Computed values

When FePtSb6 (C2/m) is calculated with r2SCAN meta-GGA, the density is 8.26 g/cm³ and the cohesive energy is 3.41 eV/atom. We ran r2SCAN with HSE06 band edges on an O_{As} center in skutterudite cobalt triarsenide (at the defect's most favorable μ limit) (remark: further charges may be stable) and found that its formation energy with Fermi level in mid gap is 2.02 eV. When YFe2C2 (Fddd, No. 70) is calculated with r2SCAN meta-GGA, the plasma frequency is 3.10 eV, the rms Fermi velocity is 2.60 ×10⁵ m/s, the resistivity times mean free path is 14.8 ×10⁻¹⁶ Ω m², the lowest plasma frequency is 2.46 eV, the highest plasma frequency is 3.95 eV and the resistivity times mean free path along best axis is 9.61 ×10⁻¹⁶ Ω m². When BaCuMg2Se4 (Cmcm, No. 63) is calculated with r2SCAN meta-GGA, the states at the Fermi level is 0.50 per eV per atom. When a thin (001)-oriented layer of Ni4Al (thickness ≈ 7 Å, In substituted for the outermost Al) is calculated with r2SCAN meta-GGA (remark: doubtful: the cells may be in different spin or electronic states, so their differences needn't come from the stated change), the magnetic moment is 0.40 μB/atom. When Ti4Zn (I4/mmm) is calculated with SevenNet-l3i5 (machine-learned potential), the elastic constant C44 is 29.12 GPa, the Poisson's ratio (Hill average) is 0.438, the longitudinal speed of sound in a polycrystal is 5.159 km/s, the transverse speed of sound in a polycrystal is 1.715 km/s and the elastic Debye temperature is 227.1 K. We ran r2SCAN+rVV10 with HSE06 band edges on the rubidium sulfide (110)/cubic boron nitride (110) interface and found that its valence offset (film less substrate) is 1.89 eV and its conduction offset (film less substrate) is -0.94 eV. We ran r2SCAN shifted to the HSE06 gap on Ba3SnTa2O9 (P-3m1, No. 164) and found that its refractive index at 589 nm (across c) is 2.32 and its refractive index at 589 nm (along c) is 2.24. When the (001) surface of Ba4Mg(CN2)4F2 (P2_1/c, No. 14) (N termination above C, BaN (out of BaN2) and BaN2, from the bulk band edges) is calculated with HSE06 hybrid DFT, the surface ionization energy is 5.34 eV. When the (100) surface of Sr3Ti2O7 (P4/mmm, No. 123) is calculated with r2SCAN meta-GGA, the surface energy is 1.19 J/m2. We ran r2SCAN meta-GGA on ordered Ba0.125Sr0.625Ca0.25 (Pbam, No. 55) and found that its volume is 54.2 Å³/atom. When SiO2(amorphous)/HfO2(largely crystalline) with a layer of 75% Dy–25% Gd mixed oxide is calculated with r2SCAN meta-GGA (remark: a learned potential made the glass), the threshold shift is -0.451 V, the added thickness is 2.540 Å and the energy per cation from its crystalline oxide is -0.101 eV. When BaMg10Zn2 (Fmmm, No. 69) is calculated with r2SCAN meta-GGA, the mean Bader basin volume (Ba) is 30.2 Å³, the mean Bader basin volume (Mg) is 16.5 Å³ and the mean Bader basin volume (Zn) is 40.6 Å³. When LiPd7 (Fm-3m, No. 225) (double counting: fixed, bands: r2scan, kelvin: 600) is calculated with r2SCAN+DMFT at 600 K with a fixed double counting, the magnetic ions' share of the states at the poorer edge of the gap by DMFT, taken as 0 if there is no gap or a wide band sets it is 0.00 %. When Pt2Cu3 (C2/m, No. 12) is calculated with r2SCAN meta-GGA, the mean Bader charge (Pt) is -0.47 e and the mean Bader charge (Cu) is 0.31 e. We ran r2SCAN meta-GGA on pentavanadium trisilicide (V5Si3) (P6_3/mcm, No. 193) and found that its rms displacement at 298 K (V, c) is 0.065 Å, its rms displacement at 298 K (V, perpendicular to c) is 0.062 Å, its rms displacement at 298 K (Si, c) is 0.073 Å and its rms displacement at 298 K (Si, perpendicular to c) is 0.060 Å.